Calculations on Ni4O(PO4)2 (P21/c, No. 14) with r2SCAN+U yield a hole effective mass at 4° from the c axis of 3.9 m_e, a hole effective mass along the b axis of 9.7 m_e and a hole effective mass at 4° from the a* axis of 16 m_e.

Calculations on AuScTe2 (P-421m, No. 113) with r2SCAN+rVV10 and r2SCAN yield a conduction-band Fröhlich electron–phonon coupling constant of 0.342, an electron polaron binding energy Ep of 7.7 meV, a m*_pol (electron) of 0.42 m_e, a Fröhlich α (holes) of 0.283, a polaron binding energy Ep (holes) of 6.2 meV and a m* (hole polaron) of 0.31 m_e.

With PBEsol, we obtain for a (110) slab of La5CS4 (roughly 13 Å in thickness, a {210} face of the cubic parent, outermost lanthanum substituted with yttrium) a near-Fermi-level density of states (DOS, window half-width ≈ 0.2 eV) of 0.433 states/eV per atom.

With r2SCAN+rVV10, we obtain for the (100) surface of Pa3Sb4 (I-43d) (ending in half a plane of Sb over 2 Pa) an electron work function of 3.85 eV.

With r2SCAN with HSE06 band edges, we obtain for crystalline Ta3ZrC4 deposited on ZrO2, with 4.5 interfacial O atoms per nm² (remark: a learned potential made the glass; doubtful) a Schottky barrier Φp of 4.118 eV.

With r2SCAN, we obtain for G-phase Hf6Ni16Si7 an unscreened plasma energy of the conduction electrons of 2.10 eV, a lowest plasmon energy of 19.31 eV, a solar absorptance of an opaque sample of 43 %, a visible light transmittance of a 10 nm film of 21 % and an absorptive part ε2 of the interband dielectric function averaged from 800 to 2500 nm of 43.

With r2SCAN + SOC, we obtain for CsGa7 (R-3m, No. 166) (remark: The undoped crystal's own electrons and holes change the coefficient by 10 μV/K or more up to 10²⁰ per cm³ at 300 K, up to 10²⁰ at 600 K and up to 10²⁰ at 900 K, and the second set's often at heavier doping and lower temperature too. Those values, of which some even have their sign reversed, hang on the overlap, and on giving electrons and holes the same relaxation time. r2SCAN can close a real gap. HSE06 gives these bands no gap) a Seebeck coefficient α at 300 K without doping of -28 μV K⁻¹, a Seebeck coefficient α at 600 K without doping of -43 μV K⁻¹ and a Seebeck coefficient α at 900 K without doping of -49 μV K⁻¹.

Calculations on Pd3Sn2As (Cmc21, No. 36) with r2SCAN yield an E_f of -0.44 eV atom⁻¹.